First-principles data

Compound & Symmetry & System & Theory & Remark & Result \\
\hline
HoPtGa & #62 & - & DFT-r2SCAN & - & ΔH_f -1.23 eV per atom \\
Fe3NiP2 & #26 & - & r2SCAN with spin–orbit coupling & - & MCA constant 0.25 MJ/m³; magnetocrystalline anisotropy energy 0.034 meV per magnetic atom; anisotropy field 0.87 T; dimensionless magnetic hardness (κ) 0.77; theoretical maximum energy product 105 kJ/m³; spin magnetization μ₀M 0.73 T \\
Ca3Hg2In & #123 & - & DFT-r2SCAN & - & average net Bader charge per Ca atom 1.34 e; average net Bader charge per Hg atom -1.38 e; average net Bader charge per In atom -1.27 e \\
Y3Mg3Ir2Zn & #189 & - & DFT-r2SCAN & - & N(E_F) 0.54 per eV per atom \\
Fm-3m Al(110) on Cmc21 ZrGeTe4(010) & - & - & r2SCAN+rVV10 & - & d_min (film–substrate) 2.57 Å; interfacial dipole energy -0.503 eV \\
CaPd(CO3)2 & #148 & at a temperature of 600 K & DFT-r2SCAN & - & median free path of the heat carriers 13 nm; thermal-conductivity-weighted median phonon group velocity 3.2 km s⁻¹; median heat-carrier lifetime 3.5 ps \\
TlNdTe2 & #166 & (10-14) face, Te-terminated, with TlNd beneath & r2SCAN+rVV10 & 4f levels left out & theoretical surface band gap 0.71 eV \\
Pt2S3Se & - & S_Se^× center in a sheet, simulation box of 36 atoms & DFT-PBEsol & doubtful & ionization potential (IP) 6.09 eV \\